r2SCAN+rVV10 predicts that RuI3 in Pmmn has a cell volume V (16 atoms) of 529.0 Å³.

HSE03 gives tetragonal Mn2PdGe in P4/mmm a volume of the conventional unit cell (4 atoms) of 62.97 Å³ and a volume per atom of 15.74 Å³.

MACE-MPA-0 (machine-learned potential) gives orthorhombic HfTi2NbN4 in Pmm2 a unit cell volume (8 atoms) of 84.02 Å³.

DFT (PBEsol) predicts that orthorhombic TaSi2 (tantalum disilicide) in Pnma has a unit cell volume of 180.9 Å³, a number of atoms in the cell of 12 and a volume per atom of 15.08 Å³.